With r2SCAN, we obtain for A15 V3Pt a magnetic moment of 0.00 μB per formula unit. With PBE, we obtain for MnFeNi2 [Pmmm, orthorhombic] (remark: another spin order may be lower) a total spin moment per formula unit of 7.52 μB. With vdW-DF-cx, we obtain for PdNi5 [P2/m, monoclinic] (remark: another spin order may be lower) a net moment per formula unit of 3.56 μB. With r2SCAN, we obtain for W2OsGa [P4/nmm, tetragonal] a net moment per formula unit of 0.00 μB. Calculations on Hf3ZrCrFeAl6 [P3m1, trigonal] with r2SCAN yield a total magnetic moment per formula unit of 0.97 μB. With r2SCAN, we obtain for BNT [Pmc2_1, orthorhombic] a net moment of 0.00 μB/formula unit. Calculations on TiMoN2 [P6_3/mmc, hexagonal] with r2SCAN yield a total magnetic moment of 0.00 μB per formula unit. Calculations on Mo4FeB3 [I4/mcm] with r2SCAN yield a total magnetic moment of 0.00 μB/formula unit. Calculations on Co3Ag3Sb4 [P1, triclinic] with r2SCAN+rVV10 yield a total spin moment per formula unit of 0.00 μB. With PBEsol, we obtain for KCrAs2S7 [C2, monoclinic] (remark: other calculations of this phase find no net moment) a total spin moment of 3.00 μB/formula unit. With r2SCAN, we obtain for Pu3SnH [Pm-3m] a magnetic moment of 18.77 μB per formula unit. Calculations on CrSnO4 [Cmmm, orthorhombic] with LDA yield a magnetic moment of 2.00 μB/formula unit.